First-principles data

| crystal | space group | case | functional | remark | result |
|---|---|---|---|---|---|
| cubic Tl3VSe4 | I-43m | electrons in the conduction band | r2SCAN with spin–orbit coupling | - | maximum power factor divided by relaxation time at 300 K 25 ×10¹⁰ W/(m K² s); maximum power factor divided by relaxation time at 600 K 38 ×10¹⁰ W/(m K² s); maximum power factor divided by relaxation time at 900 K 43 ×10¹⁰ W/(m K² s) |
| Mg2CdZn2Se5 | Imm2 | electrons | r2SCAN with spin–orbit coupling | - | maximum power factor divided by relaxation time at 300 K 1.6 ×10¹⁰ W/(m K² s); maximum power factor divided by relaxation time at 600 K 4.5 ×10¹⁰ W/(m K² s); maximum power factor divided by relaxation time at 900 K 7.9 ×10¹⁰ W/(m K² s) |
| monoclinic AuInS | P2_1/c | hole carriers | HSE06 with spin–orbit coupling | - | maximum PF/τ at 300 K with a Seebeck coefficient of at least 100 μV/K in magnitude 20 ×10¹⁰ W/(m K² s) |
| cubic Mg2C | Fm-3m | electrons in the conduction band | r2SCAN with spin–orbit coupling | The undoped crystal's own electrons and holes change the coefficient by 10 μV/K or more up to 10¹⁸ per cm³ at 900 K, and the second set's often at heavier doping and lower temperature too. Those values hang on the gap, and on giving electrons and holes the same relaxation time. r2SCAN usually makes a gap too narrow. HSE06 gives these bands a gap of 1.39 eV | maximum power factor divided by relaxation time at 300 K 6.9 ×10¹⁰ W/(m K² s); maximum power factor divided by relaxation time at 600 K 19 ×10¹⁰ W/(m K² s); maximum power factor divided by relaxation time at 900 K 34 ×10¹⁰ W/(m K² s) |
| trigonal BaSr2Sb2 | P-3m1 | hole carriers | HSE06 with spin–orbit coupling | - | maximum power factor divided by relaxation time at 300 K 7.9 ×10¹⁰ W/(m K² s); maximum power factor divided by relaxation time at 600 K 17 ×10¹⁰ W/(m K² s); maximum power factor divided by relaxation time at 900 K 23 ×10¹⁰ W/(m K² s) |
| monoclinic Ga4SiO8 | C2/m | hole carriers | HSE06 with spin–orbit coupling | The holes are so heavy that they may hop rather than move in bands, which the calculation assumes | maximum power factor divided by relaxation time at 300 K 8.3 ×10¹⁰ W/(m K² s); maximum power factor divided by relaxation time at 600 K 13 ×10¹⁰ W/(m K² s); maximum power factor divided by relaxation time at 900 K 17 ×10¹⁰ W/(m K² s) |
| monoclinic TaNbO5 | Cc | hole carriers | HSE06 with spin–orbit coupling | - | maximum power factor divided by relaxation time at 300 K 12 ×10¹⁰ W/(m K² s); maximum power factor divided by relaxation time at 600 K 27 ×10¹⁰ W/(m K² s); maximum power factor divided by relaxation time at 900 K 36 ×10¹⁰ W/(m K² s) |
| orthorhombic CaGa2O4 | Pna2_1 | electrons in the conduction band | HSE06 with spin–orbit coupling | - | maximum power factor divided by relaxation time at 300 K 2.5 ×10¹⁰ W/(m K² s); maximum power factor divided by relaxation time at 600 K 7.0 ×10¹⁰ W/(m K² s); maximum power factor divided by relaxation time at 900 K 13 ×10¹⁰ W/(m K² s) |
| BaAg2ZrS4 | I222 | electrons | r2SCAN with spin–orbit coupling | The undoped crystal's own electrons and holes change the coefficient by 10 μV/K or more up to 10¹⁸ per cm³ at 900 K, and the second set's often at heavier doping and lower temperature too. Those values hang on the gap, and on giving electrons and holes the same relaxation time. r2SCAN usually makes a gap too narrow. HSE06 gives these bands a gap of 1.59 eV | maximum power factor divided by relaxation time at 300 K 7.2 ×10¹⁰ W/(m K² s); maximum power factor divided by relaxation time at 600 K 20 ×10¹⁰ W/(m K² s); maximum power factor divided by relaxation time at 900 K 29 ×10¹⁰ W/(m K² s) |
| orthorhombic CuInZrSe3 | Cmcm | electrons in the conduction band | HSE06 with spin–orbit coupling | - | maximum power factor divided by relaxation time at 300 K 21 ×10¹⁰ W/(m K² s); maximum power factor divided by relaxation time at 600 K 39 ×10¹⁰ W/(m K² s); maximum power factor divided by relaxation time at 900 K 54 ×10¹⁰ W/(m K² s) |
| NiSiTe | Pca21 | electrons | r2SCAN with spin–orbit coupling | The undoped crystal's own electrons and holes change the coefficient by 10 μV/K or more up to 10²⁰ per cm³ at 300 K, up to 10²¹ at 600 K and up to 10²¹ at 900 K, and the second set's often at heavier doping and lower temperature too. Those values, of which some even have their sign reversed, hang on the overlap, and on giving electrons and holes the same relaxation time. r2SCAN can close a real gap. HSE06 gives these bands no gap | maximum power factor divided by relaxation time at 300 K 2.9 ×10¹⁰ W/(m K² s); maximum power factor divided by relaxation time at 600 K 7.0 ×10¹⁰ W/(m K² s); maximum power factor divided by relaxation time at 900 K 7.0 ×10¹⁰ W/(m K² s) |
| triclinic ZnInGaTeS3 | P1 | electrons in the conduction band | r2SCAN with spin–orbit coupling | - | maximum PF/τ at 300 K with a Seebeck coefficient of at least 100 μV/K in magnitude 1.9 ×10¹⁰ W/(m K² s); maximum PF/τ at 600 K with a Seebeck coefficient of at least 100 μV/K in magnitude 6.8 ×10¹⁰ W/(m K² s); maximum PF/τ at 900 K with a Seebeck coefficient of at least 100 μV/K in magnitude 18 ×10¹⁰ W/(m K² s) |
| triclinic Ba2ZnSc(BO3)3 | P-1 | hole carriers | HSE06 with spin–orbit coupling | The holes are so heavy that they may hop rather than move in bands, which the calculation assumes | maximum power factor divided by relaxation time at 300 K 4.9 ×10¹⁰ W/(m K² s); maximum power factor divided by relaxation time at 600 K 5.5 ×10¹⁰ W/(m K² s); maximum power factor divided by relaxation time at 900 K 5.5 ×10¹⁰ W/(m K² s) |
| α-Ca2P2O7 | - | electrons in the conduction band | HSE06 with spin–orbit coupling | - | maximum power factor divided by relaxation time at 300 K 3.0 ×10¹⁰ W/(m K² s); maximum power factor divided by relaxation time at 600 K 8.2 ×10¹⁰ W/(m K² s); maximum power factor divided by relaxation time at 900 K 14 ×10¹⁰ W/(m K² s) |
| cubic Cu3AsO4 | P-43m | electrons in the conduction band | HSE06 with spin–orbit coupling | - | maximum power factor divided by relaxation time at 300 K 2.4 ×10¹⁰ W/(m K² s); maximum power factor divided by relaxation time at 600 K 6.7 ×10¹⁰ W/(m K² s); maximum power factor divided by relaxation time at 900 K 12 ×10¹⁰ W/(m K² s) |
| monoclinic KBPO4F | Cc | hole carriers | r2SCAN with spin–orbit coupling | The holes are so heavy that they may hop rather than move in bands, which the calculation assumes | maximum power factor divided by relaxation time at 300 K 3.8 ×10¹⁰ W/(m K² s); maximum power factor divided by relaxation time at 600 K 3.1 ×10¹⁰ W/(m K² s); maximum power factor divided by relaxation time at 900 K 3.0 ×10¹⁰ W/(m K² s) |
| orthorhombic Hg(NH2)Cl | Pmma | electrons in the conduction band | r2SCAN with spin–orbit coupling | - | maximum power factor divided by relaxation time at 300 K 3.4 ×10¹⁰ W/(m K² s); maximum power factor divided by relaxation time at 600 K 9.3 ×10¹⁰ W/(m K² s); maximum power factor divided by relaxation time at 900 K 16 ×10¹⁰ W/(m K² s) |
| cubic Hg3BeTe4 | P-43m | electrons in the conduction band | r2SCAN with spin–orbit coupling | The undoped crystal's own electrons and holes change the coefficient by 10 μV/K or more up to 10¹⁸ per cm³ at 600 K and up to 10¹⁸ at 900 K, and the second set's often at heavier doping and lower temperature too. Those values hang on the gap, and on giving electrons and holes the same relaxation time. r2SCAN usually makes a gap too narrow. HSE06 gives these bands a gap of 0.63 eV | maximum power factor divided by relaxation time at 300 K 0.87 ×10¹⁰ W/(m K² s); maximum power factor divided by relaxation time at 600 K 5.4 ×10¹⁰ W/(m K² s); maximum power factor divided by relaxation time at 900 K 14 ×10¹⁰ W/(m K² s) |
| tetragonal AgHg2AlS4 | I-42m | hole carriers | HSE06 with spin–orbit coupling | - | maximum power factor divided by relaxation time at 300 K 30 ×10¹⁰ W/(m K² s); maximum power factor divided by relaxation time at 600 K 50 ×10¹⁰ W/(m K² s); maximum power factor divided by relaxation time at 900 K 60 ×10¹⁰ W/(m K² s) |
| LiCa4B3N6 | Im-3m | electrons | r2SCAN with spin–orbit coupling | - | maximum power factor divided by relaxation time at 300 K 2.6 ×10¹⁰ W/(m K² s); maximum power factor divided by relaxation time at 600 K 7.2 ×10¹⁰ W/(m K² s); maximum power factor divided by relaxation time at 900 K 13 ×10¹⁰ W/(m K² s) |
| tetragonal ordered AlSb0.5As0.5 | P-4m2 | hole carriers | r2SCAN with spin–orbit coupling | The undoped crystal's own electrons and holes change the coefficient by 10 μV/K or more up to 10¹⁸ per cm³ at 900 K, and the second set's often at heavier doping and lower temperature too. Those values hang on the gap, and on giving electrons and holes the same relaxation time. r2SCAN usually makes a gap too narrow. HSE06 gives these bands a gap of 1.14 eV | maximum power factor divided by relaxation time at 300 K 6.8 ×10¹⁰ W/(m K² s); maximum power factor divided by relaxation time at 600 K 26 ×10¹⁰ W/(m K² s); maximum power factor divided by relaxation time at 900 K 58 ×10¹⁰ W/(m K² s) |
| rhombohedral Sr6P3N | R-3 | hole carriers | r2SCAN with spin–orbit coupling | The undoped crystal's own electrons and holes change the coefficient by 10 μV/K or more up to 10¹⁸ per cm³ at 900 K, and the second set's often at heavier doping and lower temperature too. Those values hang on the gap, and on giving electrons and holes the same relaxation time. r2SCAN usually makes a gap too narrow; The holes are so heavy that they may hop rather than move in bands, which the calculation assumes | maximum power factor divided by relaxation time at 300 K 3.7 ×10¹⁰ W/(m K² s); maximum power factor divided by relaxation time at 600 K 3.3 ×10¹⁰ W/(m K² s) |
| tetragonal La2Ag2O2TeSe | P4mm | hole carriers | HSE06 with spin–orbit coupling | - | maximum power factor divided by relaxation time at 300 K 6.4 ×10¹⁰ W/(m K² s); maximum power factor divided by relaxation time at 600 K 23 ×10¹⁰ W/(m K² s); maximum power factor divided by relaxation time at 900 K 41 ×10¹⁰ W/(m K² s) |
| rhombohedral HgGa4As4Se | R3m | hole carriers | r2SCAN with spin–orbit coupling | The undoped crystal's own electrons and holes change the coefficient by 10 μV/K or more up to 10¹⁸ per cm³ at 600 K and up to 10¹⁹ at 900 K, and the second set's often at heavier doping and lower temperature too. Those values, of which some even have their sign reversed, hang on the gap, and on giving electrons and holes the same relaxation time. r2SCAN usually makes a gap too narrow. HSE06 gives these bands a gap of 0.90 eV | maximum PF/τ at 300 K with a Seebeck coefficient of at least 100 μV/K in magnitude 2.9 ×10¹⁰ W/(m K² s) |
| MgTi2O5 | C2/c | electrons | HSE06 with spin–orbit coupling | - | maximum power factor divided by relaxation time at 300 K 15 ×10¹⁰ W/(m K² s); maximum power factor divided by relaxation time at 600 K 30 ×10¹⁰ W/(m K² s); maximum power factor divided by relaxation time at 900 K 35 ×10¹⁰ W/(m K² s) |
| HoOF | R-3m | holes | DFT-HSE06 | - | maximum power factor divided by relaxation time at 300 K 18 ×10¹⁰ W/(m K² s); maximum power factor divided by relaxation time at 600 K 32 ×10¹⁰ W/(m K² s); maximum power factor divided by relaxation time at 900 K 39 ×10¹⁰ W/(m K² s) |
| wurtzite BP | P63mc | electrons | r2SCAN with spin–orbit coupling | - | maximum power factor divided by relaxation time at 300 K 17 ×10¹⁰ W/(m K² s); maximum power factor divided by relaxation time at 600 K 61 ×10¹⁰ W/(m K² s); maximum power factor divided by relaxation time at 900 K 120 ×10¹⁰ W/(m K² s) |
| hexagonal ScAuGe | P6_3mc | electrons in the conduction band | HSE06 with spin–orbit coupling | - | maximum power factor divided by relaxation time at 300 K 6.4 ×10¹⁰ W/(m K² s); maximum power factor divided by relaxation time at 600 K 12 ×10¹⁰ W/(m K² s); maximum power factor divided by relaxation time at 900 K 9.7 ×10¹⁰ W/(m K² s) |
| ErAgSn | P63mc | holes | r2SCAN with spin–orbit coupling | The undoped crystal's own electrons and holes change the coefficient by 10 μV/K or more up to 10²⁰ per cm³ at 300 K, up to 10²⁰ at 600 K and up to 10²¹ at 900 K, and the second set's often at heavier doping and lower temperature too. Those values, of which some even have their sign reversed, hang on the overlap, and on giving electrons and holes the same relaxation time. r2SCAN can close a real gap. In the DFT code and without spin-orbit coupling, HSE06 gives these bands no gap | maximum power factor divided by relaxation time at 300 K 0.31 ×10¹⁰ W/(m K² s); maximum power factor divided by relaxation time at 600 K 0.83 ×10¹⁰ W/(m K² s); maximum power factor divided by relaxation time at 900 K 1.5 ×10¹⁰ W/(m K² s) |
| monoclinic Sr2B2O5 | P2_1/c | electrons in the conduction band | r2SCAN with spin–orbit coupling | - | maximum power factor divided by relaxation time at 300 K 3.0 ×10¹⁰ W/(m K² s); maximum power factor divided by relaxation time at 600 K 8.3 ×10¹⁰ W/(m K² s); maximum power factor divided by relaxation time at 900 K 15 ×10¹⁰ W/(m K² s) |
| tetragonal ZnInAlSe4 | I-4 | electrons in the conduction band | r2SCAN with spin–orbit coupling | - | maximum PF/τ at 300 K with a Seebeck coefficient of at least 100 μV/K in magnitude 1.8 ×10¹⁰ W/(m K² s); maximum PF/τ at 600 K with a Seebeck coefficient of at least 100 μV/K in magnitude 5.0 ×10¹⁰ W/(m K² s); maximum PF/τ at 900 K with a Seebeck coefficient of at least 100 μV/K in magnitude 15 ×10¹⁰ W/(m K² s) |
| CsBeF3 | Pnma | holes | r2SCAN with spin–orbit coupling | The holes are so heavy that they may hop rather than move in bands, which the calculation assumes | maximum power factor divided by relaxation time at 300 K 9.1 ×10¹⁰ W/(m K² s); maximum power factor divided by relaxation time at 600 K 8.4 ×10¹⁰ W/(m K² s); maximum power factor divided by relaxation time at 900 K 7.9 ×10¹⁰ W/(m K² s) |